First-principles data

Ga3Sn4 [C2/m] by DFT-r2SCAN → energy above the hull (EAH) 147 meV per atom, cohesive energy E_c 2.93 eV atom⁻¹, electronic density of states at the Fermi level N(E_F) 0.45 per eV per atom, unrenormalized Sommerfeld coefficient γ_0 7.35 mJ/(mol K²), crystal density 6.73 g cm⁻³, SOC-corrected formation energy 0.148 eV atom⁻¹